r2SCAN meta-GGA run on O6 W1 Zn3 in C2 finished: density ρ = 6.85 g cm⁻³, formation energy ΔE_cp relative to the most competing phases = 50 meV/atom, cohesive energy = 4.83 eV atom⁻¹
r2SCAN meta-GGA run on B6 Sc2 Zn1 in Pbam finished: density ρ = 4.23 g cm⁻³, formation energy ΔE_cp relative to the most competing phases = 30 meV/atom, cohesive energy = 5.76 eV atom⁻¹, total density of states (TDOS) at E_F = 0.19 per eV per atom
r2SCAN+rVV10 run on Cu2 Mg1 Se1 Si1 Te3 in Cm finished: density ρ = 5.14 g cm⁻³, formation energy ΔE_cp relative to the most competing phases = 69 meV/atom, cohesive energy = 3.51 eV atom⁻¹
r2SCAN meta-GGA run on ordered Ba₀.₅Ca₀.₅Sn in Cmcm finished: density ρ = 5.03 g cm⁻³, formation energy ΔE_cp relative to the most competing phases = 35 meV/atom, cohesive energy = 3.42 eV atom⁻¹, total density of states (TDOS) at E_F = 0.32 per eV per atom